{"formula": "Li3PdSi", "sg": "No. 198", "xc": "r2SCAN+rVV10", "ρ [g/cm³]": 3.65, "atomisation energy per atom [eV per atom]": 3.31, "N(EF) [per eV per atom]": 0.186}
{"formula": "Tl2Mn(TeO3)2", "sg": "R-3m", "xc": "DFT-r2SCAN", "ρ [g/cm³]": 6.84, "atomisation energy per atom [eV per atom]": 3.80}
{"formula": "AgAlAsCl7", "sg": "No. 186", "xc": "r2SCAN+D4", "ρ [g/cm³]": 2.70, "E_hull (compound itself excluded from the hull) [meV per atom]": 38}
{"formula": "vacancy-ordered double perovskite Cl6Rb2Te", "expt.": "density = 3.15 g/cm³ (K2PtCl6 type, 298 K, pycnometry)", "xc": "DFT-PBE", "ρ [g/cm³]": 2.88, "E_hull (compound itself excluded from the hull) [meV per atom]": -72, "atomisation energy per atom [eV per atom]": 2.72}
{"formula": "Li4O(O2)", "sg": "P-6m2", "xc": "DFT-r2SCAN", "ρ [g/cm³]": 2.26, "atomisation energy per atom [eV per atom]": 3.74}
{"formula": "Al4Ca3Pt4", "sg": "No. 217", "xc": "DFT-r2SCAN", "ρ [g/cm³]": 7.37, "atomisation energy per atom [eV per atom]": 4.96, "N(EF) [per eV per atom]": 0.27}
{"formula": "BeSiYb", "sg": "No. 194", "xc": "DFT-r2SCAN", "ρ [g/cm³]": 6.63, "atomisation energy per atom [eV per atom]": 4.02, "N(EF) [per eV per atom]": 1.44}
{"formula": "Au3CsS4Ti", "sg": "No. 215", "xc": "r2SCAN+rVV10", "ρ [g/cm³]": 6.31, "E_hull (compound itself excluded from the hull) [meV per atom]": 222, "atomisation energy per atom [eV per atom]": 3.90}
{"formula": "Sr2PbB6S12", "sg": "Cc", "xc": "DFT-r2SCAN", "ρ [g/cm³]": 2.97, "E_hull (compound itself excluded from the hull) [meV per atom]": 19, "atomisation energy per atom [eV per atom]": 4.67}
{"formula": "Ca2La3Pb3", "sg": "No. 193", "xc": "DFT-r2SCAN", "ρ [g/cm³]": 6.76, "E_hull (compound itself excluded from the hull) [meV per atom]": -6, "atomisation energy per atom [eV per atom]": 3.82, "N(EF) [per eV per atom]": 0.13}
{"formula": "Ho2O10Yb7", "sg": "No. 63", "xc": "DFT-r2SCAN", "ρ [g/cm³]": 10.87, "E_hull (compound itself excluded from the hull) [meV per atom]": 38}
{"formula": "BaO6PdSrTe", "sg": "No. 82", "xc": "DFT-r2SCAN", "ρ [g/cm³]": 6.60, "E_hull (compound itself excluded from the hull) [meV per atom]": 75, "atomisation energy per atom [eV per atom]": 4.64}
{"formula": "AlN", "sg": "No. 216", "expt.": "AlN (P63mc): density = 3.255 g/cm³ (ceramic, 98-99.8% purity), cohesive energy = 5.76 eV per atom (heats of formation)", "xc": "DFT-r2SCAN", "ρ [g/cm³]": 3.26, "E_hull (compound itself excluded from the hull) [meV per atom]": 24, "atomisation energy per atom [eV per atom]": 5.80}
{"formula": "ordered LiIn0.5Ga0.5S2", "sg": "No. 7", "xc": "DFT-r2SCAN", "ρ [g/cm³]": 3.16, "E_hull (compound itself excluded from the hull) [meV per atom]": 0, "atomisation energy per atom [eV per atom]": 3.69}
{"formula": "Co2P4SSi", "sg": "No. 12", "xc": "DFT-PBE", "ρ [g/cm³]": 4.28, "E_hull (compound itself excluded from the hull) [meV per atom]": 84, "atomisation energy per atom [eV per atom]": 4.44, "N(EF) [per eV per atom]": 0.04}
{"formula": "Hf2GeO6", "sg": "Immm", "xc": "DFT-PBEsol", "ρ [g/cm³]": 9.504, "average nearest-neighbor distance ⟨dNN⟩ [angstrom]": 2.111, "length of lattice vector a [angstrom]": 3.508, "lattice parameter b [angstrom]": 4.973, "lattice parameter c [angstrom]": 10.53, "average Ge-site bond length (8 nearest neighbors) [angstrom]": 2.101}
{"formula": "AgNiO8Se2", "sg": "No. 2", "xc": "DFT-r2SCAN", "ρ [g/cm³]": 4.80, "E_hull (compound itself excluded from the hull) [meV per atom]": 6, "atomisation energy per atom [eV per atom]": 3.62}
{"formula": "CoLaSi", "sg": "No. 129", "xc": "DFT-r2SCAN", "ρ [g/cm³]": 6.18, "E_hull (compound itself excluded from the hull) [meV per atom]": -69, "atomisation energy per atom [eV per atom]": 5.08, "N(EF) [per eV per atom]": 0.30}
{"formula": "La3Pt2Ge5", "sg": "Cmcm", "xc": "DFT-r2SCAN", "ρ [g/cm³]": 8.66, "E_hull (compound itself excluded from the hull) [meV per atom]": 49, "atomisation energy per atom [eV per atom]": 5.24, "N(EF) [per eV per atom]": 0.38}
{"formula": "BHS", "sg": "P213", "xc": "DFT-PBE", "ρ [g/cm³]": 2.18, "E_hull (compound itself excluded from the hull) [meV per atom]": -12, "atomisation energy per atom [eV per atom]": 4.13}
{"formula": "rock-salt CdTe", "sg": "No. 225", "expt.": "CdTe (phase not stated): density = 5.87 g/cm³ (4 K)", "xc": "DFT-PBEsol", "ρ [g/cm³]": 7.363, "average nearest-neighbor distance ⟨dNN⟩ [angstrom]": 3.002, "length of lattice vector a [angstrom]": 6.005, "d_min(Cd–any atom) [angstrom]": 3.002}
{"formula": "AsNi2", "sg": "No. 36", "xc": "DFT-r2SCAN", "ρ [g/cm³]": 8.72, "atomisation energy per atom [eV per atom]": 4.30, "N(EF) [per eV per atom]": 0.34}
{"formula": "I3RbYb", "sg": "No. 62", "xc": "DFT-PBE", "ρ [g/cm³]": 4.84, "E_hull (compound itself excluded from the hull) [meV per atom]": 2, "atomisation energy per atom [eV per atom]": 2.80}
{"formula": "CrCuO4", "sg": "No. 63", "xc": "DFT-r2SCAN", "ρ [g/cm³]": 4.28, "atomisation energy per atom [eV per atom]": 4.56}
{"formula": "In2CrTe4", "sg": "C2", "xc": "r2SCAN+rVV10", "ρ [g/cm³]": 5.58, "E_hull (compound itself excluded from the hull) [meV per atom]": 111, "atomisation energy per atom [eV per atom]": 3.05}
{"formula": "LiMgAlH6", "sg": "P321", "xc": "DFT-r2SCAN", "ρ [g/cm³]": 1.35, "E_hull (compound itself excluded from the hull) [meV per atom]": -12, "atomisation energy per atom [eV per atom]": 2.57}
{"formula": "Al9Co2Eu", "sg": "No. 191", "xc": "DFT-PBE", "ρ [g/cm³]": 4.08, "E_hull (compound itself excluded from the hull) [meV per atom]": -20, "atomisation energy per atom [eV per atom]": 3.98, "N(EF) [per eV per atom]": 0.20}
{"formula": "BIrPtTm", "sg": "No. 153", "xc": "DFT-PBE", "ρ [g/cm³]": 14.89, "N(EF) [per eV per atom]": 0.58}
{"formula": "perovskite GeMnO3", "expt.": "GeMnO3 (orthopyroxene (enstatite type), Pbca): density = 4.777 g/cm³ (X-ray lattice constants)", "xc": "DFT-r2SCAN", "ρ [g/cm³]": 6.05, "atomisation energy per atom [eV per atom]": 4.94}
{"formula": "Be4WN4", "sg": "R3m", "xc": "DFT-PBE", "ρ [g/cm³]": 6.52, "E_hull (compound itself excluded from the hull) [meV per atom]": -14, "atomisation energy per atom [eV per atom]": 5.84}
{"formula": "antifluorite Cl6K2Pd", "xc": "r2SCAN+rVV10", "ρ [g/cm³]": 2.96, "E_hull (compound itself excluded from the hull) [meV per atom]": -117, "atomisation energy per atom [eV per atom]": 3.04}
{"formula": "Co2CuNaO4", "sg": "No. 164", "xc": "DFT-r2SCAN", "ρ [g/cm³]": 5.84, "E_hull (compound itself excluded from the hull) [meV per atom]": 2, "atomisation energy per atom [eV per atom]": 4.57}